Calculations on La3BiS6 in R-3 with r²SCAN+rVV10 and r²SCAN yield a conduction-band Fröhlich electron–phonon coupling constant of 2.25, a polaron binding energy for electrons of 82 meV, an effective mass of the electron polaron of 1.9 m0, a valence-band Fröhlich constant of 2.18, an Eb (hole polaron) of 79 meV and a hole polaron effective mass of 1.7 m0.
Calculations on Ti3Si in P42/n with r2SCAN yield a bulk modulus K of 133 GPa.
With HSE06, we obtain for C16H18Cu3N2O18P4 in P-1 a largest sphere-integrated Cu moment magnitude of 0.78 μB.
Calculations on Sc3Mg2In in P-3m1 with r2SCAN yield a formation energy per atom of -0.3 eV/atom.
With r²SCAN+D3(BJ)-ATM, we obtain for the (110) surface of AgBSe2 in I-42d (10.0 Å film) a surface energy σ of 0.3 J/m^2.
With HSE06+D3, we obtain for beta-acetonitrile (C2H3N) (+1.5% uniaxial strain along [010]) a calculated minimum vertical band gap of 8.419 eV, a strain energy of -0.130 meV per atom and a uniaxial normal stress (compression negative) of 0.215 GPa.
With r2SCAN, we obtain for Sc6In2CN in Fm-3m a formation energy per atom of -1.1 eV/atom.
Calculations on In6GaSn2 in C2/m with r2SCAN yield an average net Bader charge per In atom of 0.06 e, an average net Bader charge per Ga atom of -0.10 e and an average net Bader charge per Sn atom of -0.13 e.
With SevenNet-0 (machine-learned potential), we obtain for LiFe2IO6 in R3 (on the lattice of LiNi2IO6) a lowest optical phonon frequency at Γ (imaginary shown as negative) of 52.16 cm⁻¹.
Calculations on Al substituting for Rh in L12 TaRh3 in Pm-3m (8.33% Al) with optB88-vdW yield a density of states N(E) averaged over approximately EF ± 0.4 eV of 0.517 states/eV per atom.
Calculations on KAuF6 in R-3m with r2SCAN (remark: doubtful: two programs disagree under PBEsol) yield an extraordinary minus ordinary refractive index of 0.056.
With HSE06 + SOC, we obtain for the InxGa1−xAs (x = 0.0625)/AlxGa1−xAs (x = 0.8125) heterojunction grown on Al0.8125Ga0.1875As(001) a barrier height for electrons going from the first layer to the second layer of 0.301 eV, a barrier height for holes going from the first layer to the second layer of 0.496 eV, a calculated band gap Eg of the first layer of 1.186 eV and a calculated band gap Eg of the second layer of 1.983 eV.
Calculations on SnTe2Se6 in C2/m with r²SCAN+rVV10 yield a n(Sn 5s) per atom summed over filled states of 1.3, a tin 5s band centre (filled states only, valence band top at zero) of -7.92 eV, a n(Sn 5p) per atom summed over filled states of 2.1, a n(Te 5s) per atom summed over filled states of 2.0, a tellurium 5s band centre (filled states only, valence band top at zero) of -11.48 eV and a n(Te 5p) per atom summed over filled states of 3.2.
Calculations on the random-alloy phase of Au3In0.5Sc0.5 in Pmmn with r2SCAN yield a mean Au–In NN distance of 2.96 Å and a mean Au–Sc NN distance of 2.93 Å.
With r²SCAN with HSE06 band edges, we obtain for the point defect Vac_O in SrZr6O2F22 in P63mc (site 2b at 1/3 2/3 0.35) (remark: further charges may be stable; The perfect crystal gains by a distortion that a defect or a carrier set off in another calculation, so it is probably unstable at 0 K, and these numbers are for the undistorted form) a no-phonon line energy for hole trapping by the defect in charge state 0 of 5.43 eV, a Franck–Condon relaxation energy on hole trapping by the 0 charge state of 1.59 eV, a mean energy of the phonons coupled to hole capture by a centre of charge 0 of 50 meV, a Huang–Rhys factor (lower bound) for hole capture in the 0 charge state of 32.0, a classical hole capture barrier (q = 0) of 2.31 eV and a peak emission energy Eem for hole capture at charge 0 (if radiative) of 3.83 eV.
With r²SCAN+rVV10, we obtain for Sr3Al2As4 in C2/c an elastic constant C46 of 2.2 GPa.
With r2SCAN, we obtain for SrCaNI in P-6m2 a reciprocal of the direction-averaged inverse hole effective mass of 4.795 m0, a polycrystalline shear modulus in the Voigt-Reuss-Hill approximation of 30.84 GPa, a Young's modulus (Voigt–Reuss–Hill average) of 76.83 GPa, a ΔE (vs. R-3m phase) of -1.09 meV per atom and a Poisson's ratio (Hill) of 0.246.
Calculations on ScGaAlN3 in P3m1 with PBEsol yield a V/N of 10 Å³/atom.
Calculations on BaSrRu2O6 in I-42m with r²SCAN-L yield a density of states N(E) averaged over approximately EF ± 0.4 eV of 0.373 states/eV per atom, an electron spin polarization in an energy window around EF of -47.10 % and a maximum local spin moment of 1.367 μB.
Calculations on VC in P-6m2 with PBEsol yield a density of states N(E) averaged over approximately EF ± 0.2 eV of 0.854 states/eV per atom, an average vF of 2.611 10⁵ m/s, an electron spin polarization in an energy window around EF of -12.57 %, a polycrystalline shear modulus in the Voigt-Reuss-Hill approximation of 150.8 GPa, a Young's modulus (Voigt–Reuss–Hill average) of 385.6 GPa and a C11 of 476.9 GPa. In the lab, VC (Fm-3m) shows a shear modulus of 159 GPa. In the lab, VC (cubic, Fm-3m) shows a Young's modulus of 430 GPa.
Calculations on Sr2CoUO6 in P21/c (at 600 K) with r²SCAN+U yield a third-order anharmonic force in classically sampled thermal configurations as a percent of the harmonic force of 20, a four-phonon scattering as a percentage of all scattering of heat-carrying phonons of 12 and a wave-like tunneling share of κL in percent of 32.
Calculations on NbMnNi14 in P4/mmm with r2SCAN yield a Nb local moment of -0.20 μB and a Mn local moment of 3.65 μB.
With r2SCAN, we obtain for Mn2Si in P63/mmc an average net Bader charge per Mn atom of 0.29 e and an average net Bader charge per Si atom of -0.59 e.
With r²SCAN+rVV10, we obtain for hexagonal GeSb2Te4 a CBM effective mass of 0.15 m0.